Calculated properties

- RbLuS$_{2}$O$_{8}$ (space group P2/c, monoclinic), mobile holes (h⁺): r2SCAN + spin-orbit coupling (remark: The holes are so heavy that they may hop rather than move in bands, which the calculation assumes) highest power factor over relaxation time (300 K) 5.0 ×10¹⁰ W/(m K² s), highest power factor over relaxation time (600 K) 5.6 ×10¹⁰ W/(m K² s)
- ordered MgSe$_{0.5}$S$_{0.5}$ (space group I$\bar{4}$2d, tetragonal), electron transport: r2SCAN + spin-orbit coupling highest power factor over relaxation time (with a coefficient of at least 100 microvolt per K, 300 K) 2.0 ×10¹⁰ W/(m K² s), highest power factor over relaxation time (with a coefficient of at least 100 microvolt per K, 600 K) 6.7 ×10¹⁰ W/(m K² s)